Computed values

NbNiP [Pnma, No. 62] / r2SCAN / lattice vibrational free energy at 50 K 44 meV per atom / lattice vibrational free energy at 100 K 43 meV per atom / lattice vibrational free energy at 200 K 31 meV per atom / lattice vibrational free energy at 298 K 9 meV per atom / lattice vibrational free energy at 600 K -97 meV per atom / lattice vibrational free energy at 1000 K -296 meV per atom
CuInSe2 [P3m1] / r2SCAN+rVV10 / lattice vibrational free energy at 50 K 23 meV per atom / lattice vibrational free energy at 100 K 17 meV per atom / lattice vibrational free energy at 298 K -46 meV per atom / lattice vibrational free energy at 600 K -203 meV per atom / lattice vibrational free energy at 1000 K -472 meV per atom